DFT results

1. CaAgSeF [P4/nmm, tetragonal]: r2SCAN + spin-orbit coupling S_undoped(900 K) -441 μV/K
2. Ba2RuRhPb2 [P-4m2, tetragonal]: BEEF-vdW lowest optical-branch frequency at the BZ center (negative for an imaginary mode) 49.92 cm^-1
3. Ta5MoSi2 [P-4m2]: PBEsol reflectance at 589 nm 53.25 %, RI at 193 nm 1.802
4. CaY2O4 [Fd-3m, cubic]: r2SCAN D_calc 4.23 g/cm3, energy relative to the most stable decomposition products 56 meV atom⁻¹, cohesion energy 6.72 eV/atom
5. W2IrPt [Pmm2, orthorhombic], m/n superlattice, m = 1, n = 1: r2SCAN E_form -0.3 eV/atom
6. Cr2TeO6 [P42/mnm]: r2SCAN + spin-orbit coupling MAE density -0.15 MJ/m³, MAE -0.045 meV per magnetic atom
7. MnFeGa [P6_3/mmc, hexagonal], double counting: fixed, bands: pbesol, kelvin: 600: PBEsol+DMFT at 600 K with a fixed double counting minimum of the magnetic-ion character at the VBM and at the CBM (DMFT, 0 if gapless or if the gap is set by a wide band) 0.00 %, average long-lived magnetic moment of the Mn atoms from DMFT 3.29 Bohr magnetons
8. CuPtPS2 [Cmc21], holes: HSE06 + spin-orbit coupling thermoelectric power at 900 K and a carrier density of 1e+18 cm⁻³ 213 μV/K, thermoelectric power at 900 K and a carrier density of 1e+19 cm⁻³ 345 μV/K, thermoelectric power at 900 K and a carrier density of 1e+20 cm⁻³ 176 μV/K, thermoelectric power at 900 K and a carrier density of 1e+21 cm⁻³ 77 μV/K
9. Fe2IrBe [P4_2/mmc, tetragonal]: r2SCAN magnetocrystalline anisotropy field from self-consistent r2SCAN calculations -16.8 T, dimensionless magnetic hardness calculated self-consistently with r²SCAN 0.00, upper bound on the magnetic energy product calculated self-consistently with r²SCAN 0 kJ/m³, μ_0M (r2SCAN) 1.48 T
10. Sr4TeS3 [R-3m], at 300 K: r2SCAN+rVV10 a-axis lattice thermal conductivity of a single 100 nm grain 3.5 W/(m K), lattice thermal conductivity κ_L of an individual 100 nm crystallite along the b axis 3.5 W/(m K), c-axis κ_ph within one 100 nm crystallite 2.8 W/(m K)
11. CaAl2O4 [Fd-3m, cubic]: r2SCAN D_calc 3.49 g/cm3, energy relative to the most stable decomposition products 148 meV atom⁻¹, cohesion energy 6.13 eV/atom [measured: CaAl2O4 (monoclinic, P21/c): density = 2.98 g/cm³ (298 K)]
12. GaSe2 [P1], O on Se's site, site 1a at 0.84 0.42 0.97: HSE06 (0/-) acceptor level above the valence band 1.41 eV, (0/-) acceptor level below the conduction band 0.19 eV
13. LuCo2CmO6 [Pmc2_1, orthorhombic]: r2SCAN+U E_above_hull 43 meV atom⁻¹, D_calc 10.07 g/cm3, net magnetic moment 0.00 μB per formula unit, SOC-corrected formation energy -2.479 eV/atom
14. TaMnIrNi [Pmmm]: vdW-DF-C09 DOS within ~0.2 eV of E_F 0.855 states/eV per atom, average Fermi velocity 3.255 10⁵ m/s, spin polarisation near the Fermi level 9.16 %, maximum spin magnetic moment on a single atom 1.874 Bohr magnetons
15. PbMnIrO6 [P-31c, trigonal]: r2SCAN+U minimum Mn–O interatomic distance 1.90 Å, minimum Ir–O interatomic distance 1.93 Å, minimum Pb–O interatomic distance 2.48 Å
16. Cu2HgSnSeS3 [Cm, monoclinic], N_S, 2a site at x = 0.89, y = 0, z = 0.77, growth conditions giving the lowest defect formation energy: r2SCAN with HSE06 band edges defect formation energy with E_F halfway between the VBM and CBM 3.18 eV